DFT results

r2SCAN+D3(BJ) run on Nb3PtS8 (space group P-3m1) finished: volume of the conventional unit cell = 231.8 Å³, number of formula units Z = 1
PET-MAD-S 1.6+D3(BJ) (machine-learned potential) run on monoclinic C2H4N2Se2 (space group P21/c, monoclinic) (remark: doubtful: it relaxed to a cell whose proportions differ from the given one's by over 8%) finished: volume of the conventional unit cell = 257.5 Å³, number of formula units Z = 2
PBEsol run on hexagonal close-packed sodium (remark: doubtful) finished: volume of the conventional unit cell = 72.70 Å³, number of atoms in the cell = 2
r2SCAN run on tetragonal Sn3Cd5Rb2 (space group I4/mmm, tetragonal) finished: volume of the conventional unit cell = 637.0 Å³, number of formula units Z = 2, volume per atom = 31.85 Å³
r2SCAN run on tetragonal Mn2ErGe2 (space group I4/mmm, tetragonal) finished: volume of the conventional unit cell = 177.4 Å³, number of formula units Z = 2
optB86b-vdW run on CrN (space group I4/mmm) finished: volume of the conventional unit cell = 34.55 Å³, number of formula units Z = 2, volume per atom = 8.638 Å³
r2SCAN run on Rb6(AsF6)F6 (space group R-3) finished: volume of the conventional unit cell (hexagonal axes) = 1374 Å³, number of formula units Z = 3
r2SCAN run on monoclinic bismuth tantalate (BiTaO4) (space group C2, monoclinic) finished: volume of the conventional unit cell = 184.5 Å³, number of atoms in the cell = 12
PBEsol run on tetragonal ZnCu2Mg (space group P4/mmm, tetragonal) finished: volume of the conventional unit cell = 53.82 Å³, number of formula units Z = 1, volume per atom = 13.46 Å³
MACE-MPA-0 (machine-learned potential) run on rhombohedral ordered Ta0.25Nb0.75N (space group R-3m, rhombohedral) finished: volume of the conventional unit cell (hexagonal axes, 24 atoms) = 265.1 Å³, volume per atom = 11.04 Å³
PBEsol run on tetragonal KCO (space group I4/mmm, tetragonal) finished: volume of the conventional unit cell (12 atoms) = 190.5 Å³
MACE-MPA-0 (machine-learned potential) run on HgMg2ZnSeTe3 (space group Amm2) finished: volume of the conventional unit cell (16 atoms) = 514.9 Å³
r2SCAN run on Mn2TiSi (space group Fm-3m) finished: volume of the conventional unit cell (16 atoms) = 190.1 Å³
PET-OMat-S (machine-learned potential) run on HfGeSiO6 (space group P2) finished: volume of the conventional unit cell (Z = 1) = 165.2 Å³
PBEsol run on LiLa2C3O9F (space group P-6m2) finished: volume of the conventional unit cell = 186.3 Å³, number of formula units Z = 1, volume per atom = 11.65 Å³
LDA run on rhombohedral titanium(III) oxide (Ti2O3) (space group R-3m, rhombohedral) (remark: doubtful: it relaxed to a cell whose proportions differ from the given one's by over 8%) finished: volume of the conventional unit cell (hexagonal axes) = 317.2 Å³, number of atoms in the cell = 15